Simulation summary

Calculations on rock-salt SnSe [Fm-3m] (-3% uniaxial strain along [111]) with DFT-HSE06 yield a calculated band gap of 0.00 eV. When unstrained SnSe (orthorhombic, Pnma) is measured, the band gap is 0.9 eV.